Calculations on calcite-type FeBO3 (R-3c) with derived from our DFT code (r2SCAN) and from the RPA on formation and cohesion (on r2SCAN's orbitals) yield a RPA correction to the DFT formation energy of -0.035 eV atom⁻¹.
With derived from ABINIT (r2SCAN) and from the RPA on formation and cohesion (on r2SCAN's orbitals), we obtain for HfSSi (P4/nmm, #129) a RPA correction to the DFT formation energy of 0.068 eV atom⁻¹.